SrZrCu2Zn2 (#164)
functional: PET-OMAD-S (machine-learned potential)
minimum optical phonon frequency ω_min at the Γ point (imaginary modes negative): 65.66 cm^-1

Ti5Ir4Al (#123)
functional: DFT (PBEsol)
minimum optical phonon frequency ω_min at the Γ point (imaginary modes negative): 56.32 cm^-1

BaNiZn (#187)
functional: DFT (PBEsol)
minimum optical phonon frequency ω_min at the Γ point (imaginary modes negative): 90.80 cm^-1
phonon contribution to the basal-plane electrical resistivity at 300 K: 22.36 uOhm cm
c-axis electron-phonon resistivity at 300 K: 30.53 uOhm cm
electron-phonon coupling parameter: 0.274
average distance an electron travels between collisions at 300 K: 8.959 nm

ordered Cd0.25Hg0.25Zn0.5S (#8), at a pressure of 4 GPa
functional: HSE06 hybrid DFT
minimum optical phonon frequency ω_min at the Γ point (imaginary modes negative): 26.62 cm^-1